Simulation summary

Stillinger-Weber (force field) gives Cd2Zn5S6Se (space group R3m) a cell volume V (hexagonal axes) of 903.0 Å³ and a number of atoms in the cell of 42.

LDA gives Sr2MgSe3 (space group P-3m1) a volume of the conventional unit cell (Z = 1) of 153.5 Å³ and a volume per atom of 25.58 Å³.

r²SCAN gives CaB2Te4 (space group I4/m, no. 87) a unit-cell volume of 398.5 Å³, a number of atoms in the cell of 14 and a volume per atom of 28.46 Å³.

r²SCAN predicts that BaMn3O4 (space group Cmmm) has a cell volume of 246.2 Å³ and a number of formula units Z of 2.

r²SCAN predicts that Cu6CaSi2 (space group P4/mmm, no. 123) has a volume of the conventional unit cell (9 atoms) of 126.5 Å³.

r²SCAN-L gives D022 TaPd3 (space group I4/mmm) a cell volume V of 123.9 Å³ and a number of formula units Z of 2.

PET-OMat-S (machine-learned potential) gives ordered Zr0.5Ti0.5N (space group C2/m, no. 12) a conventional cell volume (8 atoms) of 87.21 Å³.

r²SCAN predicts that Rh3MgSc2 (space group P-3m1, no. 164) has a unit cell volume (Z = 2) of 191.0 Å³.

r²SCAN+D3(BJ) predicts that Bi4Te2S (space group C2/m, no. 12) has a cell volume (Z = 2) of 458.0 Å³.

r²SCAN gives Zn2Cd3MgTe3Se3 (space group Cm, no. 8) a cell volume V of 706.3 Å³ and a number of formula units Z of 2.

PET-OMAD-S (machine-learned potential) gives cation-ordered rock salt NbLi3O4 a cell volume (64 atoms) of 588.7 Å³ and a volume per atom of 9.198 Å³.

r²SCAN gives Rh3Pd3Zn3In2Ga (space group Cmm2) a conventional cell volume of 354.8 Å³ and a number of formula units Z of 2.

LDA predicts that PtCoBaP2 (space group I-4m2, no. 119) has a conventional cell volume of 183.2 Å³ and a number of atoms in the cell of 10.

r²SCAN predicts that Rh6Ru4La10NaSi9 (space group I4mm, no. 107) has a conventional cell volume (Z = 2) of 1366 Å³.

r²SCAN predicts that beta-MoB (space group Cmcm, no. 63) has a conventional cell volume (Z = 4) of 82.40 Å³ and a volume per atom of 10.30 Å³.

r²SCAN predicts that Al4In3P6As (space group R3m, no. 160) has a unit cell volume (hexagonal axes) of 967.1 Å³ and a number of atoms in the cell of 42.

HSE06 gives YZrSnC (space group P-3m1) a unit cell volume (Z = 2) of 159.2 Å³.

r²SCAN gives PbCuHf (space group P63/mmc, no. 194) a cell volume of 114.3 Å³, a number of atoms in the cell of 6 and a volume per atom of 19.05 Å³.

r²SCAN+rVV10 predicts that Ac2Pb2O7 (space group P21, no. 4) has a unit cell volume of 691.2 Å³ and a number of formula units Z of 4.

SevenNet-l3i5 (machine-learned potential) predicts that Rh3NiGa2 (space group Cmmm) has a conventional cell volume (12 atoms) of 162.3 Å³.

LDA predicts that AgLiBeGeS4 (space group I-4, no. 82) has a unit-cell volume of 288.2 Å³ and a number of formula units Z of 2.

r²SCAN gives SnNiMg (space group F-43m, no. 216) a cell volume V (Z = 4) of 223.1 Å³ and a volume per atom of 18.59 Å³.

LDA gives Cs2HfF6 (space group P-3m1) a cell volume V (Z = 1) of 157.6 Å³.

r²SCAN predicts that NdDy3S6 (space group P21/m) has a conventional cell volume (20 atoms) of 473.4 Å³.

r²SCAN gives B20 NiSi (space group P213, no. 198) a unit-cell volume (8 atoms) of 89.01 Å³.

HISS predicts that W2Ru2CN (space group Pm) has a conventional cell volume (6 atoms) of 67.73 Å³.

r²SCAN predicts that Pd3MgCa2Si4 (space group P-4m2, no. 115) has a cell volume V (Z = 1) of 180.9 Å³.

rev-vdW-DF2 gives Zr3Te4S2 (space group P3m1, no. 156) a unit cell volume of 247.6 Å³ and a number of atoms in the cell of 9.

EAM (force field) gives Cu6Pd2Au3Pt (space group I4mm, no. 107) (remark: doubtful: it relaxed to a cell whose proportions differ from the given one's by over 8%) a volume of the unit cell of 330.4 Å³, a number of formula units Z of 2 and a volume per atom of 13.77 Å³.

r²SCAN predicts that InN (space group P42/mnm, no. 136) has a conventional cell volume of 130.8 Å³, a number of atoms in the cell of 8 and a volume per atom of 16.35 Å³.

SevenNet-l3i5 (machine-learned potential) predicts that IrMnTi2 (space group P4/mmm, no. 123) has a cell volume V (Z = 1) of 57.85 Å³.

PBE gives FeNaF3 (space group Cmcm, no. 63) a volume of the conventional unit cell of 244.2 Å³, a number of formula units Z of 4 and a volume per atom of 12.21 Å³.